Simulation summary

C4 Mo1 Ta1 W2 in Amm2
functional: DFT (PBEsol)
volume of the unit cell (Z = 2): 168.3 Å³

Cd2 Hg1 Mg1 Te4 in P-42m
functional: DFT (LDA)
volume of the unit cell: 264.5 Å³
number of formula units Z: 1
volume per atom: 33.06 Å³

Al2 S1 Te2 in Imm2
functional: BLYP
volume of the unit cell (10 atoms): 327.6 Å³

Al1 Mn1 Ru1 W1 in F-43m
functional: SCAN
volume of the unit cell (Z = 4): 211.2 Å³

BaPtGe in P-6m2
functional: DFT (PBE)
volume of the unit cell: 81.11 Å³
number of atoms in the cell: 3

CoRuAg16 in C2/m
functional: DFT (PBEsol)
remark: doubtful
volume of the unit cell (36 atoms): 582.6 Å³

Gd2 Te3 in P-4m2
functional: DFT (r2SCAN)
volume of the unit cell (Z = 1): 162.2 Å³

In2 O5 Sn1 in Cmcm
functional: hybrid DFT (HSE06)
volume of the unit cell: 449.9 Å³
number of formula units Z: 4
volume per atom: 14.06 Å³

Sn3C2Ge in Cm
functional: hybrid DFT (HSE06)
volume of the unit cell: 233.2 Å³
number of formula units Z: 2

Fe1 O3 Zr1 in R3c
functional: DFT (PBE)
volume of the unit cell (hexagonal axes, Z = 6): 354.2 Å³

TaP2 in P-1
functional: PET-OMAD-S (machine-learned potential)
volume of the unit cell (Z = 2): 93.40 Å³
volume per atom: 15.57 Å³

wurtzite CdSe
functional: DFT (PBEsol)
volume of the unit cell: 112.6 Å³
number of atoms in the cell: 4